Computed values

crystal, space group, system, measured, theory, result
rutile O2Sn, P42/mnm, at 300 K, "thermal conductivity 55 W/(m K) (rutile, in the basal plane), thermal conductivity 51.4 W/(m K) (tetragonal, single crystal, along c, 298 K, laser flash)", DFT (r2SCAN), lattice thermal conductivity along the a axis 39 W m⁻¹ K⁻¹; lattice thermal conductivity along the b axis 39 W m⁻¹ K⁻¹; lattice thermal conductivity along [001] 60 W m⁻¹ K⁻¹
9R perovskite BaO3Si, -, at 300 K, -, DFT (r2SCAN), lattice component of thermal conductivity (κ_l) 4.2 W m⁻¹ K⁻¹; phonon thermal conductivity of the isotopically pure crystal 4.2 W m⁻¹ K⁻¹; κ_ph with boundary scattering for 100 nm grains 3.2 W m⁻¹ K⁻¹; phonon thermal diffusivity D_ph 1.6 mm²/s; constant-volume heat capacity 2.55 MJ/(m³ K); heat-capacity-weighted relative anharmonic linewidth (% of phonon frequency) 5.4
CsErSe3Zn, Cmcm, at 300 K, -, r2SCAN+rVV10, lattice component of thermal conductivity (κ_l) 1.6 W m⁻¹ K⁻¹; phonon thermal conductivity of the isotopically pure crystal 1.7 W m⁻¹ K⁻¹; κ_ph with boundary scattering for 100 nm grains 1.3 W m⁻¹ K⁻¹; phonon thermal diffusivity D_ph 1.2 mm²/s; constant-volume heat capacity 1.38 MJ/(m³ K); heat-capacity-weighted relative anharmonic linewidth (% of phonon frequency) 1.8
Ba2AlRuO6, Fm-3m, at 600 K, -, DFT (r2SCAN), lattice component of thermal conductivity (κ_l) 4.2 W m⁻¹ K⁻¹; phonon thermal conductivity of the isotopically pure crystal 4.2 W m⁻¹ K⁻¹; κ_ph with boundary scattering for 100 nm grains 3.2 W m⁻¹ K⁻¹; phonon thermal diffusivity D_ph 1.3 mm²/s; constant-volume heat capacity 3.17 MJ/(m³ K); heat-capacity-weighted relative anharmonic linewidth (% of phonon frequency) 5.4
Bi3InTe6, R3m, at 300 K, -, r2SCAN+rVV10, lattice thermal conductivity along the a axis 0.96 W m⁻¹ K⁻¹; lattice thermal conductivity along the b axis 0.96 W m⁻¹ K⁻¹
Ba3F3Se, R-3, at 300 K, -, r2SCAN+rVV10, lattice thermal conductivity along the a axis 3.0 W m⁻¹ K⁻¹; lattice thermal conductivity along the b axis 3.0 W m⁻¹ K⁻¹; lattice thermal conductivity along [001] 3.1 W m⁻¹ K⁻¹
MgO, Ibam, at 300 K, "MgO (cubic, Fm-3m): thermal conductivity 37.7 W/(m K) (311 K)", DFT (r2SCAN), lattice component of thermal conductivity (κ_l) 40 W m⁻¹ K⁻¹; phonon thermal conductivity of the isotopically pure crystal 41 W m⁻¹ K⁻¹; κ_ph with boundary scattering for 100 nm grains 20 W m⁻¹ K⁻¹; phonon thermal diffusivity D_ph 15 mm²/s; constant-volume heat capacity 2.67 MJ/(m³ K); heat-capacity-weighted relative anharmonic linewidth (% of phonon frequency) 0.77
ordered In1.5Al0.5O3, R-3, at 600 K, -, DFT (r2SCAN), lattice thermal conductivity along the a axis 6.2 W m⁻¹ K⁻¹; lattice thermal conductivity along the b axis 6.2 W m⁻¹ K⁻¹; lattice thermal conductivity along [001] 5.1 W m⁻¹ K⁻¹
GeAsS, Pnna, at 600 K, -, r2SCAN+rVV10, lattice thermal conductivity along the a axis 3.4 W m⁻¹ K⁻¹; lattice thermal conductivity along the b axis 3.6 W m⁻¹ K⁻¹; lattice thermal conductivity along [001] 0.51 W m⁻¹ K⁻¹
Bi2Hf3Pd4Sb2, I-42m, at 600 K, -, DFT (r2SCAN), lattice component of thermal conductivity (κ_l) 2.9 W m⁻¹ K⁻¹; phonon thermal conductivity of the isotopically pure crystal 2.9 W m⁻¹ K⁻¹; κ_ph with boundary scattering for 100 nm grains 1.8 W m⁻¹ K⁻¹; phonon thermal diffusivity D_ph 1.6 mm²/s; constant-volume heat capacity 1.76 MJ/(m³ K); heat-capacity-weighted relative anharmonic linewidth (% of phonon frequency) 1.8
CsPd2F5, Imma, at 300 K, -, DFT (r2SCAN), lattice thermal conductivity along the a axis 0.84 W m⁻¹ K⁻¹; lattice thermal conductivity along the b axis 1.7 W m⁻¹ K⁻¹; lattice thermal conductivity along [001] 1.2 W m⁻¹ K⁻¹
BiCoO6Te, P-31c, at 600 K, -, r2SCAN+U, lattice component of thermal conductivity (κ_l) 4.1 W m⁻¹ K⁻¹; phonon thermal conductivity of the isotopically pure crystal 4.1 W m⁻¹ K⁻¹; κ_ph with boundary scattering for 100 nm grains 3.4 W m⁻¹ K⁻¹; phonon thermal diffusivity D_ph 1.3 mm²/s; constant-volume heat capacity 3.06 MJ/(m³ K); heat-capacity-weighted relative anharmonic linewidth (% of phonon frequency) 2.0
open-framework Si (Si24), -, at 600 K, -, DFT (r2SCAN), lattice component of thermal conductivity (κ_l) 27 W m⁻¹ K⁻¹; phonon thermal conductivity of the isotopically pure crystal 28 W m⁻¹ K⁻¹; κ_ph with boundary scattering for 100 nm grains 13 W m⁻¹ K⁻¹; phonon thermal diffusivity D_ph 15 mm²/s; constant-volume heat capacity 1.80 MJ/(m³ K); heat-capacity-weighted relative anharmonic linewidth (% of phonon frequency) 0.81
ordered Hf0.5Ti0.5SiO4, I-4m2, at 300 K, -, DFT (r2SCAN), lattice component of thermal conductivity (κ_l) 10 W m⁻¹ K⁻¹; phonon thermal conductivity of the isotopically pure crystal 10 W m⁻¹ K⁻¹; κ_ph with boundary scattering for 100 nm grains 7.0 W m⁻¹ K⁻¹; phonon thermal diffusivity D_ph 3.8 mm²/s; constant-volume heat capacity 2.69 MJ/(m³ K); heat-capacity-weighted relative anharmonic linewidth (% of phonon frequency) 1.5
S2TlYb, R-3m, at 300 K, -, DFT (r2SCAN), lattice thermal conductivity along the a axis 2.2 W m⁻¹ K⁻¹; lattice thermal conductivity along the b axis 2.2 W m⁻¹ K⁻¹; lattice thermal conductivity along [001] 0.97 W m⁻¹ K⁻¹
CaNa2O12P4, P4/nbm, at 300 K, -, DFT (r2SCAN), lattice thermal conductivity along [001] 2.8 W m⁻¹ K⁻¹